Crystal, Space group, Case, Functional, Result
Rh₂Zn (001), I4/mmm, 21.9-Å-thick slab, r²SCAN, mean distance to the nearest neighbour 2.636 Å; distance between the film's outermost nuclei 19.97 Å; shortest distance between two atoms 2.599 Å
CoSeS, P213, "(001) surface, 8.3 Å film", r²SCAN, mean distance to the nearest neighbour 2.264 Å; distance between the film's outermost nuclei 7.120 Å; shortest distance between two atoms 2.207 Å
InBNAs, R3m, "[11̄00], [0001] shear strain component = +1.5%", r²SCAN, mean distance to the nearest neighbour 1.837 Å; shortest distance from In to its first shell of neighbours 2.170 Å; longest distance from In to its first shell of neighbours 2.174 Å
Al₃BAs₄, Amm2, keeping the Al₃BP₄ lattice, r²SCAN, mean distance to the nearest neighbour 2.198 Å; mean distance from the As site to its first shell of neighbours 2.248 Å